DFT results

We ran GGA-PBEsol on Co1 Cu2 Pt6 W3 (#65) and found that its unit cell volume is 339.8 Å³, its number of formula units Z is 2 and its volume per atom is 14.16 Å³.

When pyrite-type SnO2 (Pa-3) is calculated with GGA-PBEsol, the unit-cell volume is 133.7 Å³, the number of atoms in the cell is 12 and the volume per atom is 11.14 Å³.

When Mn5Ga3 (Cmmm) is calculated with r²SCAN, the cell volume (Z = 2) is 227.4 Å³ and the volume per atom is 14.21 Å³.

When β-Cr2N (P-31m) is calculated with PET-OMat-S (machine-learned potential), the cell volume V (Z = 3) is 86.50 Å³.

When Ag1 Ba2 Ge3 Mg4 (#115) is calculated with r²SCAN, the conventional cell volume is 251.0 Å³ and the number of atoms in the cell is 10.

We ran LDA on SiC (P3m1) and found that its unit cell volume (6 atoms) is 63.23 Å³.

We ran vdW-DF-cx on CdI2-type GeI2 (P-3m1) and found that its unit cell volume (3 atoms) is 104.5 Å³.

When Al1 B2 N3 (#44) is calculated with GGA-PBEsol, the unit cell volume is 86.96 Å³, the number of atoms in the cell is 12 and the volume per atom is 7.247 Å³.

When W3Mn3Pt2 (P-6m2) is calculated with MACE-MPA-0 (machine-learned potential), the cell volume (8 atoms) is 118.2 Å³ and the volume per atom is 14.77 Å³.

When Al1 Zn7 (#225) is calculated with SG4, the volume of the unit cell (32 atoms) is 464.5 Å³.

We ran r²SCAN on Bi1 Ge1 Ti1 (#129) and found that its conventional cell volume is 120.4 Å³, its number of formula units Z is 2 and its volume per atom is 20.07 Å³.

We ran LDA on Al1 Ga1 Li2 O4 (#12) and found that its volume of the conventional unit cell is 130.6 Å³, its number of formula units Z is 2 and its volume per atom is 8.161 Å³.

When tetragonal scheelite BiVO4 (I41/a) is calculated with HSE, the conventional cell volume (24 atoms) is 303.7 Å³.

When CsCl-type HfRu is calculated with GGA-PBEsol, the unit cell volume (Z = 1) is 32.85 Å³.

We ran HSE on Sr2Ni3ZnGa4 (P-4m2) (remark: doubtful: it relaxed to a cell whose proportions differ from the given one's by over 8%) and found that its conventional cell volume is 184.8 Å³ and its number of formula units Z is 1.

We ran SevenNet-0 (machine-learned potential) on zinc-blende tin carbide and found that its volume of the conventional unit cell (8 atoms) is 131.5 Å³.

We ran GGA-PBEsol on Ag4 Co1 Cu5 (#156) and found that its conventional cell volume is 136.2 Å³ and its number of formula units Z is 1.

When La3Y2Si5 (C2/m) is calculated with r²SCAN, the volume of the conventional unit cell (Z = 4) is 971.6 Å³ and the volume per atom is 24.29 Å³.

When Al3 F17 Sn2 (#5) is calculated with r²SCAN, the conventional cell volume (44 atoms) is 581.7 Å³.

We ran LDA on hexagonal iron telluride and found that its cell volume V (4 atoms) is 68.04 Å³.

When Ga1 In1 N2 (#156) is calculated with GGA-PBEsol, the volume of the unit cell is 53.59 Å³ and the number of formula units Z is 1.

We ran optB88-vdW on Cd3F2BrCl3 (Fmm2) and found that its volume of the conventional unit cell is 1028 Å³ and its number of formula units Z is 4.

We ran r²SCAN on Ir1 Na1 O3 (#221) and found that its volume of the unit cell is 57.20 Å³ and its number of formula units Z is 1.

We ran GGA-PBEsol on CoNi3Si4 (Pm) and found that its unit-cell volume is 93.51 Å³, its number of formula units Z is 1 and its volume per atom is 11.69 Å³.

We ran MACE-MPA-0 (machine-learned potential) on Ba1 Ca5 O8 Zr1 (#71) and found that its unit cell volume is 481.2 Å³, its number of formula units Z is 2 and its volume per atom is 16.04 Å³.

We ran r²SCAN on Ba1 Mn1 O2 (#152) and found that its unit cell volume is 202.8 Å³ and its number of formula units Z is 3.

When Hf3 N8 Si3 (#174) is calculated with GGA-PBE, the unit-cell volume (Z = 1) is 191.6 Å³.

When Cu4 Ni1 Rh5 (#156) is calculated with GGA-PBEsol, the unit cell volume is 125.6 Å³ and the number of formula units Z is 1.

When As1 Ga1 In1 Sb1 (#160) is calculated with GGA-PBEsol, the unit cell volume (hexagonal axes) is 343.2 Å³, the number of formula units Z is 3 and the volume per atom is 28.60 Å³.

We ran r²SCAN on BaMgSbF7 (P21/c) and found that its unit cell volume is 607.6 Å³, its number of atoms in the cell is 40 and its volume per atom is 15.19 Å³.

We ran HSE on I6 Rb3 Y1 (#148) and found that its unit cell volume (hexagonal axes) is 1572 Å³ and its number of formula units Z is 3.

When Co1 H1 La1 Si1 (#129) is calculated with r²SCAN, the cell volume V is 126.5 Å³, the number of atoms in the cell is 8 and the volume per atom is 15.81 Å³.